First-principles data

Y4C7 in P21/c
functional: DFT-r2SCAN
formation enthalpy: -0.5 eV atom⁻¹

PbRb₄Br₆ in R-3c
functional: r²SCAN+rVV10
high-frequency edge of the phonon DOS: 142 cm^-1
highest long-wavelength LO phonon frequency ωLO: 142 cm^-1
arithmetic mean of the phonon frequencies: 74 cm^-1
Debye temperature θD from the average phonon frequency: 141 K
width of the largest phonon bandgap: 0 cm^-1
zero-point energy (ZPE): 13.7 meV/atom